Crystal & Symmetry & Case & Method & Density of states within about 0.4 eV of the Fermi level [states/eV per atom] \\
\hline
Zr2PtPdCu2In2 & P-4m2 & neutral zirconium-on-platinum antisite (ZrPt), 32-atom simulation cell & HISS & 0.409 \\